C5H10N2O in Cc, no. 9 | r²SCAN+rVV10 | average on-site IFC (C): 821 N/m | average on-site IFC (H): 224 N/m | average on-site IFC (O): 492 N/m | average on-site IFC (N): 732 N/m
Li8TaNb7O24 in R3, no. 146, mobile holes (h⁺) | HSE06 + spin-orbit coupling | S at carrier concentration 1e+18 cm⁻³ and T = 900 K: 897 μV K⁻¹ | S at carrier concentration 1e+19 cm⁻³ and T = 900 K: 699 μV K⁻¹ | S at carrier concentration 1e+20 cm⁻³ and T = 900 K: 501 μV K⁻¹ | S at carrier concentration 1e+21 cm⁻³ and T = 900 K: 307 μV K⁻¹
KTlNiF6 in P-31c, no. 163 | r²SCAN+U | effective mass of electrons: 0.96 mₑ
C8H16N6S2 in C2/c, no. 15 | r²SCAN+rVV10 | bulk modulus B: 10.3 GPa